r²SCAN with HSE06 band edges run on O6SnTi2 in P-31m, no. 162, Al_Sn finished: no. of unpaired e⁻ (charge +2) = 1, no. of unpaired e⁻ (charge +1) = 0.00, no. of unpaired e⁻ (charge -1) = 0.00